scheelite-type O4VY, p-type carriers / r2SCAN + spin-orbit coupling / Seebeck coefficient at 300 K (doping 1e+18 per cm³) 723 μV/K / Seebeck coefficient at 300 K (doping 1e+19 per cm³) 525 μV/K / Seebeck coefficient at 300 K (doping 1e+20 per cm³) 329 μV/K / Seebeck coefficient at 300 K (doping 1e+21 per cm³) 153 μV/K
BaGa2MgRu in P4/mmm / r2SCAN / field gradient Vzz (Ba) -0.51 ×10²¹ V/m² / field gradient's asymmetry (Ba) 0.00 / quadrupole coupling size (Ba) 2.89 MHz / highest NQR line (Ba) 1.44 MHz / field gradient Vzz (Mg) -4.38 ×10²¹ V/m² / field gradient's asymmetry (Mg) 0.00
AgBaCl6Cu2 in P-1 / r2SCAN+U+rVV10 / field gradient Vzz (Cu) 4.33 ×10²¹ V/m² / field gradient's asymmetry (Cu) 0.50 / quadrupole coupling size (Cu) 23.0 MHz / highest NQR line (Cu) 12.0 MHz
AuNSc2Y in P4/mmm / r2SCAN / resistivity times mean free path along worst axis 36.1 ×10⁻¹⁶ Ω m² / spin polarisation of current -43 %
IrO9P3 in P-1, (01-1) surface plane, O-terminated, with P beneath, from the bulk band edges / r2SCAN / surface electron affinity 5.17 eV
BiSmSn in Cmcm, (111) surface plane / r2SCAN+rVV10 / surface energy 1.00 J/m2
CaCu2F8Sr in I-4 / r2SCAN and HSE06 / highest polar longitudinal frequency 555 cm-1
Ge2PbSr2 in Cmmm / r2SCAN / elastic constant (C44) 17.6 GPa / elastic constant (C55) 33.7 GPa / elastic constant (C66) 15.9 GPa